DFT results

Crystal; Symmetry; Theory; Result
hexagonal Nb5CuSn3; P6_3/mcm, hexagonal; r²SCAN; net moment 0.00 μB/formula unit
cubic Cd2Ge3O8; P4_332, cubic; r²SCAN; total magnetic moment per formula unit 0.00 μB
tetragonal MgHg4In2Te8; I-4m2, tetragonal; r2SCAN+rVV10; magnetic moment per formula unit 0.00 μB
tetragonal NaAuBi; P4/nmm, tetragonal; r²SCAN; net magnetic moment 0.00 μB per formula unit